compound, symmetry, functional, calculated VBM–CBM gap [eV]
Ba6NSe2I3, "C2/m, no. 12", r2SCAN+rVV10, 0.0
matlockite-type calcium chlorofluoride, -, GW (G₀W₀@r2SCAN), 9.3
GaAl4BP6, "Cm, no. 8", LC-ωPBE, 6.4
diindium selenide, "P-3m1, no. 164", hybrid DFT (HSE06), 0.0